Computed values

Compound  Symmetry  System  Method  Remark  Result  measured
hexagonal Lu₃(SeO₃)₄F  P6₃  at 600 K  r2SCAN meta-GGA  -  phononic part of the thermal conductivity for heat flow along the crystallographic a axis 0.69 W/(m·K); κ_lat (b axis) 0.69 W/(m·K); lattice thermal conductivity κl in the c direction 1.1 W/(m·K)  -
rhombohedral CdInSbTe  R3m  at 300 K  r²SCAN+rVV10  -  phononic part of the thermal conductivity for heat flow along the crystallographic a axis 5.4 W/(m·K); κ_lat (b axis) 5.4 W/(m·K); lattice thermal conductivity κl in the c direction 5.2 W/(m·K)  -
monoclinic MgSiS₃  P2₁/m  at 600 K  r²SCAN+rVV10  -  κL 2.9 W/(m·K); isotopically pure lattice thermal conductivity 2.9 W/(m·K); polycrystalline lattice thermal conductivity (100 nm grain size) 2.4 W/(m·K); thermal diffusivity of the lattice 1.6 mm²/s; volumetric heat capacity at constant volume 1.84 MJ/(m³ K); heat-capacity-weighted mean anharmonic linewidth relative to frequency (%) 5.1  -
alpha-cobalt(II) metavanadate  -  at 300 K  r²SCAN+U  -  κL 4.7 W/(m·K); isotopically pure lattice thermal conductivity 4.7 W/(m·K); polycrystalline lattice thermal conductivity (100 nm grain size) 3.9 W/(m·K); thermal diffusivity of the lattice 1.7 mm²/s; volumetric heat capacity at constant volume 2.70 MJ/(m³ K); heat-capacity-weighted mean anharmonic linewidth relative to frequency (%) 3.5  -
MgInGaTe4  I-4  at 300 K  r²SCAN+rVV10  -  κL 3.4 W/(m·K); isotopically pure lattice thermal conductivity 3.4 W/(m·K); polycrystalline lattice thermal conductivity (100 nm grain size) 2.0 W/(m·K); thermal diffusivity of the lattice 2.8 mm²/s; volumetric heat capacity at constant volume 1.19 MJ/(m³ K); heat-capacity-weighted mean anharmonic linewidth relative to frequency (%) 0.98  -
trigonal cobalt(II) antimonate  P3̄1m  at 300 K  r²SCAN+U  -  κL 12 W/(m·K); isotopically pure lattice thermal conductivity 12 W/(m·K); polycrystalline lattice thermal conductivity (100 nm grain size) 7.4 W/(m·K); thermal diffusivity of the lattice 4.7 mm²/s; volumetric heat capacity at constant volume 2.60 MJ/(m³ K); heat-capacity-weighted mean anharmonic linewidth relative to frequency (%) 1.0  -
AgMn2InTe4  I-42m  at 300 K  r²SCAN+rVV10  -  phononic part of the thermal conductivity for heat flow along the crystallographic a axis 2.5 W/(m·K); κ_lat (b axis) 2.5 W/(m·K); lattice thermal conductivity κl in the c direction 2.4 W/(m·K)  -
SrZr(BO3)2  R-3  at 600 K  r2SCAN meta-GGA  -  κL 2.5 W/(m·K); isotopically pure lattice thermal conductivity 2.5 W/(m·K); polycrystalline lattice thermal conductivity (100 nm grain size) 2.2 W/(m·K); thermal diffusivity of the lattice 0.85 mm²/s; volumetric heat capacity at constant volume 2.88 MJ/(m³ K); heat-capacity-weighted mean anharmonic linewidth relative to frequency (%) 4.8  -
o-silicon diphosphide  Pbam  at 300 K  r²SCAN+rVV10  -  phononic part of the thermal conductivity for heat flow along the crystallographic a axis 12 W/(m·K); κ_lat (b axis) 2.4 W/(m·K); lattice thermal conductivity κl in the c direction 94 W/(m·K)  -
tetragonal MgHgSn₂P₄  I4̄  at 300 K  r²SCAN+rVV10  -  phononic part of the thermal conductivity for heat flow along the crystallographic a axis 4.8 W/(m·K); κ_lat (b axis) 4.8 W/(m·K); lattice thermal conductivity κl in the c direction 3.9 W/(m·K)  -
triclinic Ca₂ZrTiSi₂O₁₀  P1̄  at 300 K  r2SCAN meta-GGA  -  κL 3.3 W/(m·K); isotopically pure lattice thermal conductivity 3.3 W/(m·K); polycrystalline lattice thermal conductivity (100 nm grain size) 2.7 W/(m·K); thermal diffusivity of the lattice 1.4 mm²/s; volumetric heat capacity at constant volume 2.42 MJ/(m³ K); heat-capacity-weighted mean anharmonic linewidth relative to frequency (%) 3.2  -
BaB2S6  Cmce  at 600 K  r2SCAN meta-GGA  -  κL 1.0 W/(m·K); isotopically pure lattice thermal conductivity 1.0 W/(m·K); polycrystalline lattice thermal conductivity (100 nm grain size) 0.90 W/(m·K); thermal diffusivity of the lattice 0.56 mm²/s; volumetric heat capacity at constant volume 1.80 MJ/(m³ K); heat-capacity-weighted mean anharmonic linewidth relative to frequency (%) 7.0  -
orthorhombic CuMnCrS₄  Imma  at 300 K  r2SCAN meta-GGA  metallic, and in good metals electrons carry most of the heat; the lattice part leaves out scattering by electrons, so may be too high  phononic part of the thermal conductivity for heat flow along the crystallographic a axis 14 W/(m·K); κ_lat (b axis) 15 W/(m·K); lattice thermal conductivity κl in the c direction 16 W/(m·K)  -
hexagonal CsSmO₂  P6₃/mmc  at 600 K  r2SCAN meta-GGA  -  κL 2.9 W/(m·K); isotopically pure lattice thermal conductivity 2.9 W/(m·K); polycrystalline lattice thermal conductivity (100 nm grain size) 2.4 W/(m·K); thermal diffusivity of the lattice 1.4 mm²/s; volumetric heat capacity at constant volume 2.06 MJ/(m³ K); heat-capacity-weighted mean anharmonic linewidth relative to frequency (%) 5.9  -
33R-carborundum  -  at 300 K  r2SCAN meta-GGA  -  phononic part of the thermal conductivity for heat flow along the crystallographic a axis 360 W/(m·K); κ_lat (b axis) 360 W/(m·K); lattice thermal conductivity κl in the c direction 310 W/(m·K)  SiC (4H, P63mc): thermal conductivity 345 W/(m K) (single crystal, along c, 300 K, semi-insulating); SiC (6H, P63mc): thermal conductivity 4.9 W/(cm K) (in the basal plane, 298 K)
triclinic Ca₂LaRuO₆  P1̄  at 300 K  r2SCAN meta-GGA  -  phononic part of the thermal conductivity for heat flow along the crystallographic a axis 2.6 W/(m·K); κ_lat (b axis) 2.4 W/(m·K); lattice thermal conductivity κl in the c direction 2.9 W/(m·K)  -
Sr4MgFe2O6S2  P-4m2  at 300 K  r2SCAN meta-GGA  -  κL 4.6 W/(m·K); isotopically pure lattice thermal conductivity 4.6 W/(m·K); polycrystalline lattice thermal conductivity (100 nm grain size) 3.4 W/(m·K); thermal diffusivity of the lattice 2.1 mm²/s; volumetric heat capacity at constant volume 2.20 MJ/(m³ K); heat-capacity-weighted mean anharmonic linewidth relative to frequency (%) 2.3  -
orthorhombic dysprosium manganite  -  at 300 K  r²SCAN+U  -  κL 5.6 W/(m·K); isotopically pure lattice thermal conductivity 5.7 W/(m·K); polycrystalline lattice thermal conductivity (100 nm grain size) 4.0 W/(m·K); thermal diffusivity of the lattice 2.0 mm²/s; volumetric heat capacity at constant volume 2.89 MJ/(m³ K); heat-capacity-weighted mean anharmonic linewidth relative to frequency (%) 1.9  -
rhombohedral Ba₃Ga(BO₃)₃  R3̄  at 600 K  r2SCAN meta-GGA  -  phononic part of the thermal conductivity for heat flow along the crystallographic a axis 1.5 W/(m·K); κ_lat (b axis) 1.5 W/(m·K); lattice thermal conductivity κl in the c direction 2.1 W/(m·K)  -
CrPSeS3  C2/m  at 300 K  r²SCAN+rVV10  -  κL 8.8 W/(m·K); isotopically pure lattice thermal conductivity 8.9 W/(m·K); polycrystalline lattice thermal conductivity (100 nm grain size) 4.7 W/(m·K); thermal diffusivity of the lattice 5.1 mm²/s; volumetric heat capacity at constant volume 1.71 MJ/(m³ K); heat-capacity-weighted mean anharmonic linewidth relative to frequency (%) 0.59  -
MnGaSe3  Pnma  at 300 K  r2SCAN meta-GGA  metallic, and in good metals electrons carry most of the heat; the lattice part leaves out scattering by electrons, so may be too high  phononic part of the thermal conductivity for heat flow along the crystallographic a axis 1.2 W/(m·K); κ_lat (b axis) 4.2 W/(m·K); lattice thermal conductivity κl in the c direction 1.2 W/(m·K)  -
orthorhombic YAlTiO₅  Pbam  at 300 K  r2SCAN meta-GGA  -  κL 7.2 W/(m·K); isotopically pure lattice thermal conductivity 7.2 W/(m·K); polycrystalline lattice thermal conductivity (100 nm grain size) 5.0 W/(m·K); thermal diffusivity of the lattice 2.6 mm²/s; volumetric heat capacity at constant volume 2.72 MJ/(m³ K); heat-capacity-weighted mean anharmonic linewidth relative to frequency (%) 1.6  -
ZnMnCr2O6  R3  at 300 K  r²SCAN+U  -  phononic part of the thermal conductivity for heat flow along the crystallographic a axis 14 W/(m·K); κ_lat (b axis) 14 W/(m·K); lattice thermal conductivity κl in the c direction 13 W/(m·K)  -
CaMn2Bi2  P-3m1  at 300 K  r²SCAN+rVV10  -  κL 4.6 W/(m·K); isotopically pure lattice thermal conductivity 4.6 W/(m·K); polycrystalline lattice thermal conductivity (100 nm grain size) 3.1 W/(m·K); thermal diffusivity of the lattice 3.2 mm²/s; volumetric heat capacity at constant volume 1.45 MJ/(m³ K); heat-capacity-weighted mean anharmonic linewidth relative to frequency (%) 1.1  -
trigonal thulium oxysulfide  P3̄m1  at 600 K  r2SCAN meta-GGA  -  phononic part of the thermal conductivity for heat flow along the crystallographic a axis 8.3 W/(m·K); κ_lat (b axis) 8.3 W/(m·K); lattice thermal conductivity κl in the c direction 5.4 W/(m·K)  -
tetragonal K₂SrP₄O₁₂  I4̄  at 300 K  r2SCAN meta-GGA  -  κL 0.97 W/(m·K); isotopically pure lattice thermal conductivity 0.97 W/(m·K); polycrystalline lattice thermal conductivity (100 nm grain size) 0.85 W/(m·K); thermal diffusivity of the lattice 0.52 mm²/s; volumetric heat capacity at constant volume 1.87 MJ/(m³ K); heat-capacity-weighted mean anharmonic linewidth relative to frequency (%) 3.3  -
triclinic CeHf₃O₈  P1̄  at 300 K  r2SCAN meta-GGA  -  κL 3.3 W/(m·K); isotopically pure lattice thermal conductivity 3.3 W/(m·K); polycrystalline lattice thermal conductivity (100 nm grain size) 2.7 W/(m·K); thermal diffusivity of the lattice 1.3 mm²/s; volumetric heat capacity at constant volume 2.64 MJ/(m³ K); heat-capacity-weighted mean anharmonic linewidth relative to frequency (%) 2.8  -
CrVO4-type VPO4  Cmcm  at 300 K  r²SCAN+U  -  κL 21 W/(m·K); isotopically pure lattice thermal conductivity 21 W/(m·K); polycrystalline lattice thermal conductivity (100 nm grain size) 13 W/(m·K); thermal diffusivity of the lattice 8.7 mm²/s; volumetric heat capacity at constant volume 2.45 MJ/(m³ K); heat-capacity-weighted mean anharmonic linewidth relative to frequency (%) 0.87  -
BaMg5Bi4  P-3m1  at 300 K  r²SCAN+rVV10  -  phononic part of the thermal conductivity for heat flow along the crystallographic a axis 1.1 W/(m·K); κ_lat (b axis) 1.1 W/(m·K); lattice thermal conductivity κl in the c direction 1.2 W/(m·K)  -
cubic Hf₃SiO₈  P4̄3m  at 300 K  r2SCAN meta-GGA  -  κL 6.4 W/(m·K); isotopically pure lattice thermal conductivity 6.4 W/(m·K); polycrystalline lattice thermal conductivity (100 nm grain size) 4.7 W/(m·K); thermal diffusivity of the lattice 2.3 mm²/s; volumetric heat capacity at constant volume 2.81 MJ/(m³ K); heat-capacity-weighted mean anharmonic linewidth relative to frequency (%) 1.9  -
rhombohedral tin niobate  R3m  at 300 K  r2SCAN meta-GGA  -  κL 1.1 W/(m·K); isotopically pure lattice thermal conductivity 1.1 W/(m·K); polycrystalline lattice thermal conductivity (100 nm grain size) 1.1 W/(m·K); thermal diffusivity of the lattice 0.48 mm²/s; volumetric heat capacity at constant volume 2.33 MJ/(m³ K); heat-capacity-weighted mean anharmonic linewidth relative to frequency (%) 7.0  -
monoclinic KNiGa₂(PO₄)₃·2H₂O  C2/c  at 300 K  r²SCAN+U  -  lattice thermal conductivity κl in the c direction 1.6 W/(m·K)  -